PBE run on Hf3 O8 Sn1 in No. 215 finished: unit cell volume (Z = 1) = 134.7 Å³
r²SCAN run on CuMn2F6 in C2/m finished: cell volume = 218.5 Å³, number of atoms in the cell = 18